Simulation summary

compound; symmetry; theory; result
orthorhombic Zn6Au2AgTa3; Cmmm; rMS-RPBEl; unit cell volume (Z = 2) 375.6 Å³
cubic PtPdTa6; Pm-3; N12-SX; "unit cell volume 140.0 Å³; number of formula units Z 1"
La2MgIr3Sn4; P-4m2; r2SCAN; "unit cell volume 227.5 Å³; number of formula units Z 1; volume per atom 22.75 Å³"
hexagonal In4AuPdLa12; P-62m; PET-OMat-S (machine-learned potential); "unit cell volume (18 atoms) 580.7 Å³; volume per atom 32.26 Å³"
orthorhombic Ni5Hf2N; Cmcm; r2SCAN; unit cell volume (Z = 16) 1546 Å³
BaTi2SnO6; Fm-3m; PBE; "unit cell volume (Z = 4) 506.5 Å³; volume per atom 12.66 Å³"
tetragonal Sr2S3; I4_1md; r2SCAN; "unit cell volume 504.9 Å³; number of atoms in the cell 20; volume per atom 25.25 Å³"
Sc2MgIr4Ga; P4/mmm; r2SCAN; unit cell volume (Z = 1) 122.6 Å³